{"compound": "monoclinic CaGe2F6", "space_group": "C2/c, No. 15", "method": "r2SCAN meta-GGA", "44 component of the elastic stiffness tensor in Voigt notation [GPa]": 2.4, "55 component of the elastic stiffness tensor in Voigt notation [GPa]": 4.8, "66 component of the elastic stiffness tensor in Voigt notation [GPa]": 7.9, "15 component of the elastic stiffness tensor in Voigt notation [GPa]": 1.2, "25 component of the elastic stiffness tensor in Voigt notation [GPa]": -1.4, "35 component of the elastic stiffness tensor in Voigt notation [GPa]": 4.7}
{"compound": "orthorhombic K3Fe2O4", "space_group": "Fdd2, No. 43", "method": "r2SCAN+U", "m*_DOS (electrons) [m_0]": 0.56, "effective density of states in the conduction band at 300 K [cm^-3]": 1.1e+19, "energy offset of the next same-spin conduction band [eV]": 0.00, "energy separation to the opposite-spin conduction band minimum [eV]": 0.06, "hole DOS mass m_dh [m_0]": 27, "effective DOS N_v (T = 300 K) [cm^-3]": 3.5e+21}
{"compound": "hexagonal Nb4ZnC2P", "space_group": "P-6m2, No. 187", "system": "Ga-on-Zn substitution (Ga_Zn), 1 in 4", "method": "LDA+SOC", "DOS within ~0.4 eV of E_F [states/eV per atom]": 0.359}
{"compound": "tetragonal Sc2MnZnC", "space_group": "P4/mmm, No. 123", "method": "r2SCAN meta-GGA", "average partial charge on scandium by Bader partitioning [e]": 1.58, "average partial charge on manganese by Bader partitioning [e]": 0.32, "average partial charge on zinc by Bader partitioning [e]": -1.40, "average partial charge on carbon by Bader partitioning [e]": -2.07}
{"compound": "C14 NbCo2", "space_group": "P6_3/mmc, No. 194", "system": "Fe-on-Co substitution (Fe_Co) (site 1 of 2), 1 in 24", "method": "r2SCAN meta-GGA", "a-axis length [Å]": 4.807, "c [Å]": 7.877, "⟨d⟩ from the doped site to its 6 NNs [Å]": 2.424, "volume change per atom [%]": 0.322}
{"compound": "PdPtCu14", "space_group": "Amm2", "method": "r2SCAN meta-GGA", "product of resistivity and electron mean free path along the least favourable axis [×10⁻¹⁶ Ω m²]": 11.7}
{"compound": "Sr3Al4O9", "space_group": "P-1", "method": "r2SCAN meta-GGA", "α_e": 2.64, "conduction-band polaron binding energy [meV]": 145, "electron polaron mass [m_0]": 0.75, "Fröhlich polaron coupling constant for holes": 11.6, "effective longitudinal optical phonon frequency [meV]": 53}
{"compound": "orthorhombic Ba2Sn", "space_group": "Pnma, No. 62", "system": "C-on-Sn substitution (C_Sn)", "method": "r2SCAN with HSE06 band edges", "(2+/+) thermodynamic transition level above the valence band edge [eV]": 0.12, "(2+/+) thermodynamic transition level below the conduction band edge [eV]": 0.25, "(+/0) thermodynamic transition level above the valence band edge [eV]": 0.15, "(+/0) thermodynamic transition level below the conduction band edge [eV]": 0.22}
{"compound": "tetragonal ReAlGe", "space_group": "I4mm, No. 107", "method": "r2SCAN meta-GGA", "average second-order on-site IFC of Re atoms [N/m]": 287, "average second-order on-site IFC of Al atoms [N/m]": 171, "average second-order on-site IFC of Ge atoms [N/m]": 194}
{"compound": "P6/mmm YSi2 (10-11)/P-42_1m BaSe3 (101) interface", "method": "r2SCAN+rVV10", "shortest distance across the interface [Å]": 2.32, "interface dipole [eV]": 0.361}
{"compound": "tetragonal CrPt2In", "space_group": "P4/mmm, No. 123", "system": "+2.4% biaxial strain in the (001) plane", "method": "MACE-MPA-0 (machine-learned potential)", "mean atomic volume [Å³ per atom]": 16.7}
{"compound": "monoclinic KPuCl6", "space_group": "C2/m, No. 12", "method": "r2SCAN+rVV10", "cohesion energy [eV/atom]": 3.47, "volumetric mass density [g cm⁻³]": 3.52, "heat of formation with spin-orbit effects included [eV/atom]": -1.954}